Computed values

Q: What does AM05 give for RbFeMo2O8 (rubidium iron molybdate) [P-3m1, #164] (remark: in its own antiferromagnetic order)?
A: The total magnetic moment is 0.00 μB per formula unit.